{"formula": "Zn15Ga", "sg": "P-6m2", "xc": "r²SCAN", "Tc (μ* = 0.10) [K]": 2.5, "Tc (μ* = 0.16) [K]": 1.2}
{"formula": "SrPt2Si", "sg": "P6222", "xc": "r²SCAN", "Tc (μ* = 0.10) [K]": 0.79, "Tc (μ* = 0.16) [K]": 0.17}
{"formula": "ZrSnTe", "sg": "P4/nmm", "xc": "PBEsol with spin–orbit coupling", "Tc (μ* = 0.10) [K]": 0.00, "Tc (μ* = 0.16) [K]": 0.00}
{"formula": "WRu3", "sg": "P-6m2", "xc": "PBEsol with spin–orbit coupling", "Tc (μ* = 0.10) [K]": 8.7, "Tc (μ* = 0.16) [K]": 4.8}
{"formula": "C49 hafnium digermanide", "xc": "r²SCAN", "Tc (μ* = 0.10) [K]": 0.22, "Tc (μ* = 0.16) [K]": 0.00}
{"formula": "CoSn-type NiIn", "xc": "r²SCAN", "Tc (μ* = 0.10) [K]": 0.00, "Tc (μ* = 0.16) [K]": 0.00}
{"formula": "HfTa2", "sg": "P63/mmc", "xc": "r²SCAN", "Tc (μ* = 0.10) [K]": 9.4, "Tc (μ* = 0.16) [K]": 6.7}
{"formula": "B2 ScRh", "xc": "r²SCAN", "Tc (μ* = 0.10) [K]": 0.00, "Tc (μ* = 0.16) [K]": 0.00}
{"formula": "ZrTiSbP", "sg": "P63mc", "xc": "r²SCAN", "Tc (μ* = 0.10) [K]": 0.00, "Tc (μ* = 0.16) [K]": 0.00}
{"formula": "YSc4O", "sg": "Cmcm", "xc": "r²SCAN", "Tc (μ* = 0.10) [K]": 1.2, "Tc (μ* = 0.16) [K]": 0.27}
{"formula": "Mg2Ga5", "sg": "I4/mmm", "xc": "r²SCAN", "Tc (μ* = 0.10) [K]": 0.39, "Tc (μ* = 0.16) [K]": 0.00}
{"formula": "NiCuZn2", "sg": "P4/mmm", "xc": "r²SCAN", "Tc (μ* = 0.10) [K]": 0.00, "Tc (μ* = 0.16) [K]": 0.00}
{"formula": "HfTi2O", "sg": "Cmmm", "xc": "r²SCAN", "Tc (μ* = 0.10) [K]": 0.10, "Tc (μ* = 0.16) [K]": 0.00}
{"formula": "tungsten aluminium boride MAB phase", "xc": "r²SCAN", "Tc (μ* = 0.10) [K]": 0.00, "Tc (μ* = 0.16) [K]": 0.00}
{"formula": "LiO2", "sg": "Immm", "xc": "r²SCAN", "Tc (μ* = 0.10) [K]": 5.4, "Tc (μ* = 0.16) [K]": 2.4}